DFT results

Task: estimate the r²SCAN result for Sc2Zn2Sn (space group P4/mbm).
Answer: nearest-neighbour Zn–Zn distance 2.41 Å, minimum zinc–tin bond distance d_min 2.69 Å and minimum scandium–zinc bond distance d_min 2.89 Å

Q: What does HSE give for CrP4O12 (space group C2/c)?
A: The maximum absolute site-projected moment within Cr spheres is 1.92 Bohr magnetons.